Calculated properties

MnFe2B4 (Immm, #71) was studied in DFT (r2SCAN), where its elastic constant (C44) equals 200 GPa, its elastic constant (C55) equals 170 GPa and its elastic constant (C66) equals 182 GPa.
Within r2SCAN with HSE06 band edges, v_{Se} in Mg3SeS2 (Immm, #71) (in the growth that favours it most) (remark: further charges may be stable) is found to have a formation energy with Fermi level at valence band top (charge +2) of -2.70 eV, a formation energy with Fermi level at valence band top (charge +1) of -0.85 eV and a formation energy with Fermi level at valence band top (charge 0) of 1.46 eV.
Zr2CN (C2/c) was studied in DFT (r2SCAN), where its resistivity times mean free path along worst axis equals 14.2 ×10⁻¹⁶ Ω m².
Within DFT (r2SCAN), MnRh3Al4 (Pmmm) is found to have a density of 7.33 g/cm³.
Within DFT (r2SCAN), AlGeP (P3m1) (at 300 K) is found to have a frequency below which heat is carried in 100 nm grains (50%) of 125 cm-1 and a frequency below which heat is carried in 100 nm grains (90%) of 228 cm-1.
an Ag(001) coating on rutile-type GeO2(101) was studied in r2SCAN+rVV10 (remark: this method failed a lab check: a work of adhesion's change between two substrates), where its work of separation equals 1.19 J/m², its work of adhesion (at most twice the metal's surface energy) equals 1.19 J/m² and its contact angle equals 95 degrees.
Within r2SCAN+U, MnHfTaO6 (P42nm) is found to have a distance to the next valence band of its spin of 0.00 eV.
Rb2TcCl2F4 (C2/m, #12) was studied in hybrid DFT (HSE06), where its calculated band gap equals 3.89 eV.
Within DFT (r2SCAN), Mg5Ag4Bi (P4/mmm, #123) is found to have a width of hyperbolic range of 0.00 eV and a mean interband ε2 from 800 to 2500 nm of 59.
Within DFT (r2SCAN), ScCoSn (Pnma) is found to have a shear modulus of 52 GPa and a Young's modulus of 130 GPa.
Within GW (G0W0 from r2SCAN), K2SrCr2O8 (R-3m, #166) is found to have a calculated least direct gap of 5.69 eV, a quasiparticle weight at valence top of 0.75, a quasiparticle weight at conduction bottom of 0.76, a calculated band gap with spin-orbit coupling of 5.49 eV and a calculated least direct gap with spin-orbit coupling of 5.68 eV.
Within DFT (r2SCAN), Pr6Pd13Cd4 (Im-3m, #229) is found to have a permittivity at 633 nm (ε1) of -0.90 and a permittivity at 633 nm (ε2) of 19.
SrSnS3 (Pnma) was studied in DFT (r2SCAN), where its mean longitudinal polar phonon equals 33 meV.
Within r2SCAN+rVV10, Zn2ICl3 (Pmm2, #25) is found to have a hole mass (along a) of 0.29 m_e and a hole mass (along b) of 2.7 m_e.
K6InTe4Cl (P63mc) was studied in r2SCAN+rVV10, where its spontaneous polarisation equals 5.4 μC/cm², its switching barrier upper bound equals 56.9 meV/atom, its polar well depth upper bound equals 56.9 meV/atom and its non-polar reference's energy above the crystal equals 56.9 meV/atom.
Zr4CuIn3 (P4/mmm, #123) (on the lattice of Zr4AuIn3) was studied in DFT (r2SCAN), where its mean distance to the nearest neighbour equals 3.038 Å and its mean distance from the Cu site to its 12 nearest neighbours equals 2.956 Å.
Within DFT (r2SCAN), Nb4CuC2S (P-6m2) is found to have a reflectance (450 nm) of 51 %, a reflectance (550 nm) of 52 %, a reflectance (633 nm) of 54 % and a reflectance (650 nm) of 55 %.
Sr2CdTcO6 (P-1, #2) was studied in DFT (r2SCAN), where its field gradient Vzz (Tc) equals 10.3 ×10²¹ V/m², its field gradient's asymmetry (Tc) equals 0.54, its quadrupole coupling size (Tc) equals 32.0 MHz and its highest NQR line (Tc) equals 5.21 MHz.
Within r2SCAN+U, Bi4MnFe3O12 (P1) is found to have an energy above hull of 17 meV/atom, a density of 8.27 g/cm³ and a formation energy with spin-orbit coupling of -1.469 eV/atom.
ZnCdGa4O8 (C2/m, #12) was studied in HISS, where its bulk modulus equals 212 GPa.
Neutral v_{Sc} in Sc6InN7 (R-3, #148) (28-atom cell) was studied in B3LYP (remark: doubtful: the moment doesn't fit the electron count, so bands are partly filled on this k-mesh), where its calculated widest gap near the Fermi level equals 1.444 eV, its calculated gap between filled and empty levels equals 0.000 eV, its net spin moment of the cell equals 2 μB and its largest spin moment on one atom equals 0.419 μB.
Within DFT (r2SCAN), NaInS2 (R-3m, #166) is found to have an electronic permittivity by r2SCAN of 5.34.
Within DD-RSH-CAM, N on O's site in Sr2BiScO6 (P21/c) (site 4e at 0.33 0.21 0.04) is found to have a transition level above valence band (+3/+2) of 1.99 eV, a transition level below conduction band (+3/+2) of 3.02 eV, a transition level above valence band (0/-1) of 3.28 eV and a transition level below conduction band (0/-1) of 1.73 eV.
Sr2CoN (P4/mmm, #123) was studied in r2SCAN+rVV10, where its unscreened plasma energy of free electrons equals 1.71 eV, its sunlight absorbed by an opaque piece equals 57 %, its daylight through a 10 nm film equals 37 % and its mean interband ε2 from 800 to 2500 nm equals 17.
Within DFT (r2SCAN), RbMgInF6 (Imma) is found to have a mean Bader charge (Rb) of 0.94 e, a mean Bader charge (Mg) of 1.79 e, a mean Bader charge (In) of 2.20 e and a mean Bader charge (F) of -0.82 e.
Sc2HfNi4Si4 (Immm) was studied in DFT (r2SCAN), where its unscreened plasma energy of free electrons equals 2.85 eV, its least unscreened plasma energy over polarisations equals 2.29 eV, its lowest plasmon equals 18.11 eV, its sunlight absorbed by an opaque piece equals 48 %, its daylight through a 10 nm film equals 24 % and its width of hyperbolic range equals 0.00 eV.
Within r2SCAN+rVV10, AcBrClF (R3m, #160) (at 600 K) is found to have a lattice thermal conductivity (a) of 1.6 W/(m K), a lattice thermal conductivity (b) of 1.6 W/(m K) and a lattice thermal conductivity (c) of 0.32 W/(m K).
Ra4PbTe5 (I4/mmm, #139) was studied in r2SCAN+rVV10, where its nearest neighbours (Pb–Te) equals 3.35 Å and its nearest neighbours (Ra–Te) equals 3.44 Å.
Ho at the Pb position in Pb3ZrTi2O9 (Cm, No. 8) (Wyckoff 2a (0, 0, 0), at the chemical potential limit that most favors the defect) was studied in r2SCAN with HSE06 band edges (remark: further charges may be stable), where its formation energy with Fermi level at valence band top (charge +1) equals -1.36 eV.
Within DFT (r2SCAN), BaPd5Si3 (Cmcm, #63) is found to have an absorption of a small sphere in water (400 to 700 nm) of 22 μm²/μm³ and an absorption of a small sphere in water (700 to 1350 nm) of 5.4 μm²/μm³.
Within DFT (r2SCAN), SrTiTeO6 (P-31c, #163) is found to have a highest phonon frequency of 736 cm-1, a highest longitudinal phonon frequency at gamma of 736 cm-1, a mean phonon frequency of 380 cm-1, a Debye temperature of the mean phonon frequency of 729 K, a widest phonon gap of 40 cm-1 and a zero point energy of 70.6 meV/atom.
Pd(110)/1L-WSSe (Se side down) was studied in r2SCAN+rVV10, where its unrelaxed work of separation equals 1.39 J/m², its spacing equals 2.31 Å and its work function of the contact equals 4.82 eV.